Calculated properties

Crystal; Space group; System; Theory; Result
AgCuAl2Te4; I-42m; positive charge carriers (holes); HSE06 + SOC; "Seebeck coefficient S at T = 900 K and doping concentration 1e+18 cm⁻³ 622 μV/K; Seebeck coefficient S at T = 900 K and doping concentration 1e+19 cm⁻³ 426 μV/K; Seebeck coefficient S at T = 900 K and doping concentration 1e+20 cm⁻³ 246 μV/K; Seebeck coefficient S at T = 900 K and doping concentration 1e+21 cm⁻³ 113 μV/K"
luzonite-type InGa3P4; -; positive charge carriers (holes); HSE06 + SOC; "Seebeck coefficient S at T = 900 K and doping concentration 1e+18 cm⁻³ 683 μV/K; Seebeck coefficient S at T = 900 K and doping concentration 1e+19 cm⁻³ 485 μV/K; Seebeck coefficient S at T = 900 K and doping concentration 1e+20 cm⁻³ 291 μV/K; Seebeck coefficient S at T = 900 K and doping concentration 1e+21 cm⁻³ 120 μV/K"
Cu6TaNbS8; P-4m2; electron transport; r²SCAN + SOC; "Seebeck coefficient S at T = 900 K and doping concentration 1e+18 cm⁻³ -735 μV/K; Seebeck coefficient S at T = 900 K and doping concentration 1e+19 cm⁻³ -537 μV/K; Seebeck coefficient S at T = 900 K and doping concentration 1e+20 cm⁻³ -340 μV/K; Seebeck coefficient S at T = 900 K and doping concentration 1e+21 cm⁻³ -147 μV/K"
wurtz-stannite Ag2ZnSiS4; -; electron transport; r²SCAN + SOC; "Seebeck coefficient S at T = 900 K and doping concentration 1e+18 cm⁻³ -454 μV/K; Seebeck coefficient S at T = 900 K and doping concentration 1e+19 cm⁻³ -261 μV/K; Seebeck coefficient S at T = 900 K and doping concentration 1e+20 cm⁻³ -103 μV/K"